Crystal & Functional & Remark & Calculated slab band gap [eV] \\
\hline
amorphous SiO$_{2}$/largely crystalline HfO$_{2}$ with a layer of Ti-Be oxide containing 75% Ti and 25% Be & r2SCAN with HSE06's opening & a learned potential made the glass & 4.239 \\
amorphous SiO2/largely crystalline HfO2 with an oxide layer of 75% B and 25% Zr & r2SCAN with HSE06's opening & a learned potential made the glass & 5.063 \\